First-principles data

Sc2PtZn2 (Cmmm) was studied in r2SCAN meta-GGA, where its ρλ product along the least favorable axis equals 24.5 ×10⁻¹⁶ Ω m². CaRh6Ge3Sb (P-6m2, no. 187) was studied in r2SCAN meta-GGA, where its ρλ product along the least favorable axis equals 24.2 ×10⁻¹⁶ Ω m². Nb4InAlC2 (P-6m2, no. 187) was studied in r2SCAN meta-GGA, where its ρλ product along the least favorable axis equals 36.3 ×10⁻¹⁶ Ω m². Ca3Ir4Ge4 (Immm, no. 71) was studied in r2SCAN meta-GGA, where its ρλ product along the least favorable axis equals 53.5 ×10⁻¹⁶ Ω m².